| compound | space group | theory | remark | result | observed |
|---|---|---|---|---|---|
| GdCu2I5 | C2/c | r2SCAN+rVV10 | - | largest atomic moment 7.00 μB; magnetisation 0.30 T; lead of parallel spins over the best other order 0.0 meV per magnetic atom | - |
| NiAs-type CrSb | P63/mmc | r2SCANh | - | largest atomic moment 3.44 μB; magnetisation 0.00 T; lead of parallel spins over the best other order -79 meV per magnetic atom | ordered moment = 2.7 μB (hexagonal, for Cr, neutron diffraction) |
| TlMn<sub>2</sub>AsTe | Ama2, orthorhombic | r2SCAN+rVV10 | - | largest atomic moment 4.02 μB; magnetisation 0.00 T; size of the spin polarisation at Fermi level 0.0 %; lead of parallel spins over the best other order -82.8 meV per magnetic atom | - |
| TiGdNaGeO<sub>6</sub> | Pc, monoclinic | r2SCAN+U | the magnetic order is undecided | largest atomic moment 6.87 μB; magnetisation 0.76 T; lead of parallel spins over the best other order 0.0 meV per magnetic atom | - |
| Ga<sub>2</sub>Ni<sub>2</sub>VTi | P6<sub>3</sub>/mmc, hexagonal | DFT-r2SCAN | - | largest atomic moment 1.68 μB; magnetisation 0.00 T; size of the spin polarisation at Fermi level 0.0 %; lead of parallel spins over the best other order -30 meV per magnetic atom | - |
| FeWTaB<sub>2</sub> | Cmmm, orthorhombic | DFT-r2SCAN | - | largest atomic moment 2.15 μB; magnetisation 0.00 T; size of the spin polarisation at Fermi level 0.0 %; lead of parallel spins over the best other order -28 meV per magnetic atom | - |
| Lu3FeO6 | Cm | DFT-r2SCAN | - | largest atomic moment 3.63 μB; magnetisation 0.00 T; lead of parallel spins over the best other order -117.4 meV per magnetic atom | - |
| Be<sub>3</sub>Rh<sub>6</sub>LiSi | P-6m2, hexagonal | DFT-r2SCAN | the magnetic order is undecided | largest atomic moment 0.16 μB; magnetisation 0.00 T; size of the spin polarisation at Fermi level 0.0 %; lead of parallel spins over the best other order -0.4 meV per magnetic atom | - |
| Cs5(O2)F5 | C2/m | HSE06+D3 | - | largest atomic moment 0.55 μB; magnetisation 0.07 T; lead of parallel spins over the best other order 0.0 meV per magnetic atom | - |
| ReFeN<sub>2</sub> | P6<sub>3</sub>/mmc, hexagonal | DFT-r2SCAN | - | largest atomic moment 3.08 μB; magnetisation 0.94 T; size of the spin polarisation at Fermi level 68 %; lead of parallel spins over the best other order 12 meV per magnetic atom | - |
| CoNiKSe<sub>2</sub> | C222, orthorhombic | r2SCAN+rVV10 | - | largest atomic moment 2.11 μB; magnetisation 0.00 T; size of the spin polarisation at Fermi level 0.0 %; lead of parallel spins over the best other order -19 meV per magnetic atom | - |
| FeMnS<sub>2</sub> | Pmc2<sub>1</sub>, orthorhombic | DFT-r2SCAN | - | largest atomic moment 4.09 μB; magnetisation 0.14 T; lead of parallel spins over the best other order -270 meV per magnetic atom | - |